{"formula": "Ba(C2H2O4)(C2O4)·2H2O", "sg": "No. 15", "xc": "hybrid DFT (HSE06)", "electronic permittivity": 2.49, "refractive index": 1.58, "birefringence": 0.078, "reflectance below the gap": 0.050, "electronic polarisability [Å³ per formula unit]": 16.6}
{"formula": "Na3Ca2BiO6", "sg": "Fddd", "xc": "DFT (r2SCAN)", "shear modulus [GPa]": 53.3, "Young's modulus [GPa]": 132, "Poisson ratio": 0.23, "density [g/cm³]": 4.71, "hydrostatic bulk modulus [GPa]": 82.1, "universal anisotropy index": 0.13}
{"formula": "Ag2HgSI2", "sg": "Cmc21", "xc": "an optimally tuned hybrid with spin-orbit coupling", "calculated band gap [eV]": 3.1}
{"formula": "Co3NiRh4", "sg": "I4/mmm", "xc": "DFT (r2SCAN)", "field gradient Vzz (Ni) [×10²¹ V/m²]": -0.86, "field gradient's asymmetry (Ni)": 0.00, "quadrupole coupling size (Ni) [MHz]": 3.37, "highest NQR line (Ni) [MHz]": 1.68, "field gradient Vzz (Rh) [×10²¹ V/m²]": 1.54, "field gradient's asymmetry (Rh)": 0.15}
{"formula": "HfTaMn2", "sg": "No. 123", "xc": "DFT (r2SCAN)", "sizes of spin moments (with spin-orbit coupling, Ta) [μB]": 0.19, "sizes of spin moments (with spin-orbit coupling, Mn) [μB]": 0.55, "net spin moment (with spin-orbit coupling) [μB per formula unit]": 0.59}
{"formula": "DyBi2O4I", "sg": "No. 123", "xc": "DFT (r2SCAN)", "energy of formation [eV/atom]": -2.1}
{"formula": "CaB4", "sg": "No. 62", "xc": "DFT (r2SCAN)", "energy of formation [eV/atom]": -0.4}
{"formula": "TiIr", "sg": "No. 65", "case": "(001) plane strained biaxially by +0.75%", "xc": "GAM", "density of states within about 0.2 eV of the Fermi level [states/eV per atom]": 0.865, "mean Fermi velocity [10⁵ m/s]": 3.556, "energy relative to the unstrained cell [meV/atom]": 1.337, "mean in-plane stress, positive in tension [GPa]": 3.255}
{"formula": "MgZnO2", "sg": "No. 122", "case": "neutral vacant Mg site, 32-atom supercell at +0.75% equibiaxial strain parallel to (001), pure elements as reservoirs", "xc": "SCAN", "remark": "doubtful: it includes the strain energy of another functional's geometry", "defect formation energy [eV]": 8.6}
{"formula": "YCu3Ti4O12", "sg": "Im-3", "xc": "r2SCAN+U", "nearest neighbours (Ti–O) [Å]": 1.96, "nearest neighbours (Cu–O) [Å]": 2.01, "nearest neighbours (Y–O) [Å]": 2.56}
{"formula": "InSiP3", "sg": "No. 62", "case": "hole carriers", "xc": "r2SCAN + spin-orbit coupling", "remark": "The undoped crystal's own electrons and holes change the coefficient by 10 μV/K or more up to 10¹⁸ per cm³ at 300 K, up to 10¹⁹ at 600 K and up to 10²⁰ at 900 K, and the second set's often at heavier doping and lower temperature too. Those values, of which some even have their sign reversed, hang on the gap, and on giving electrons and holes the same relaxation time. r2SCAN usually makes a gap too narrow. HSE06 gives these bands a gap of 0.50 eV", "Seebeck coefficient at 300 K (doping 1e+18 per cm³) [μV/K]": 205, "Seebeck coefficient at 300 K (doping 1e+19 per cm³) [μV/K]": 262, "Seebeck coefficient at 300 K (doping 1e+20 per cm³) [μV/K]": 96}
{"formula": "orthorhombic perovskite GdRhO3", "xc": "r2SCAN shifted to the HSE06 gap", "calculated onset above band gap [eV]": 0.24, "onset of direct absorption at 10 per μm [eV]": 3.00, "direct absorption at 589 nm [per μm]": 0.00, "efficiency of an ideal solar cell 0.5 μm thick by direct absorption [%]": 8.2}
{"formula": "rhombohedral InSe(0001)/SiO2(001) (I-42d)", "xc": "r2SCAN+rVV10", "work of separation [J/m²]": 0.68, "shortest distance across [Å]": 2.08, "interface dipole [eV]": -2.15}
{"formula": "double perovskite Ba2MnMoO6(100) surface", "case": "O-terminated, with 2 Ba beneath and, on the other side, MnMoO4-terminated, with O beneath", "xc": "r2SCAN+U", "mean surface energy [J/m²]": 1.09, "filled surface states above valence top [eV]": 0.64, "mean tensile surface stress averaged over directions [N/m]": 1.7}
{"formula": "Tm(SeO3)F", "sg": "P21/c", "case": "at 300 K", "xc": "DFT (r2SCAN)", "frequency below which heat is carried in 100 nm grains (50%) [cm-1]": 57, "frequency below which heat is carried in 100 nm grains (90%) [cm-1]": 224}
{"formula": "isoferroplatinum (FePt3)", "case": "(001) plane strained biaxially by +1.6%", "xc": "PET-OMat-S (machine-learned potential)", "remark": "not the ground state", "lowest optical phonon at the zone centre (negative if imaginary) [cm⁻¹]": 95.56}